r2SCAN run on Ni₅PtTi₂ (space group C2/m) finished: net magnetization = 0.00 μB/atom
r2SCAN run on BiC₂KO₆ (space group C2/c) finished: net magnetization = 0.00 μB/atom
r2SCAN run on C₂Ca₃O₁₃S₂ (space group P2) finished: net magnetization = 0.00 μB/atom
r2SCAN+rVV10 run on Li₆N₄W (space group P4₂/nmc) finished: net magnetization = 0.00 μB/atom